Within r2SCAN with spin–orbit coupling, ScZrCo₂ (space group #123) is found to have a m_L(Co) with spins along the c direction of 0.043 μ_B and a cobalt orbital moment m_orb for S ∥ a of 0.043 μ_B.
SnCl₄ (tin tetrachloride) (space group #14) was studied in r2SCAN+rVV10, where its ΔE_f equals -1.18 eV atom⁻¹.
Within r2SCAN, PtCu₅Au₆ (space group #71) is found to have a mean atomic volume of 14.9 Å^3/atom.
Within MACE-MPA-0 (machine-learned potential), K₂Ag₂TiS₄ (space group #1) is found to have a mean atomic volume of 27.0 Å^3/atom.
Within r2SCAN, Pd₈Au₂Te (space group #12) is found to have a second-order elastic constant C44 of 54.7 GPa, a second-order elastic constant C55 of 23.8 GPa, a second-order elastic constant C66 of 42.0 GPa, a second-order elastic constant C15 of -21.6 GPa, a second-order elastic constant C25 of -11.0 GPa and a second-order elastic constant C35 of 23.9 GPa.
Within SevenNet-l3i5 (machine-learned potential), MgZrIrNi (space group F-43m) is found to have a lowest zone-center optical phonon frequency (negative if imaginary) of 56.94 1/cm.
Ti2CuAuSi2 (space group P-4m2) was studied in r2SCAN, where its magnetic moment per atom equals 0.00 μ_B/atom.
CB electrons in SrMg₂Ga₂N₄ (space group #8) was studied in r2SCAN with spin–orbit coupling, where its S at carrier concentration 1e+18 cm⁻³ and T = 900 K equals -449 uV/K, its S at carrier concentration 1e+19 cm⁻³ and T = 900 K equals -256 uV/K and its S at carrier concentration 1e+20 cm⁻³ and T = 900 K equals -98 uV/K.
Holes in YBiO4 (space group I41/a) was studied in HSE06 with spin–orbit coupling, where its S at carrier concentration 1e+18 cm⁻³ and T = 300 K equals 812 uV/K, its S at carrier concentration 1e+19 cm⁻³ and T = 300 K equals 614 uV/K, its S at carrier concentration 1e+20 cm⁻³ and T = 300 K equals 417 uV/K and its S at carrier concentration 1e+21 cm⁻³ and T = 300 K equals 229 uV/K.
Within r2SCAN, Yb₂FeAl₃ (space group #166) is found to have an electronic DOS at the Fermi energy of 0.77 per eV per atom.
Within r2SCAN+rVV10, SrZrO₃ (110) (Pm3̄m) grown on AlInAs₂ (100) (P4̄m2) [zincblende (110)] is found to have a separation work of 1.91 J m-2, a shortest nearest-neighbour distance across the interface of 1.78 Å and an interface dipole Δ of -1.81 eV.
a film of TiN (001) on N-terminated Ta₂N (1̄21̄1) was studied in r2SCAN+rVV10, where its ideal work of separation (W_sep) equals 2.35 J m-2, its work of adhesion (lesser of the work of separation and twice the metal surface energy) equals 2.35 J m-2, its Young's contact angle equals 71.4 ° and its interfacial distance equals 1.69 Å.